First-principles data

compound & symmetry & theory & result \\
\hline
CaMgGe$_2$O$_6$ & No. 15 & r2SCAN & Fröhlich polaron constant α of conduction electrons 1.92; polaron binding energy E$_{pol}$ (electron) 131 meV; electron polaron effective mass 0.59 m_0; Frohlich coupling strength for holes 5.08; h⁺ polaron binding energy 370 meV; effective LO phonon energy ħω_LO 67 meV \\
ZrCoCu & No. 63 & r2SCAN & mean Zr Bader volume 14.0 Å³; mean Co Bader volume 15.7 Å³; mean Cu Bader volume 13.8 Å³ \\